Computed values

Task: estimate the PBE result for PbTe [Pm-3m].
Answer: unit-cell volume (Z = 1) 63.26 Å³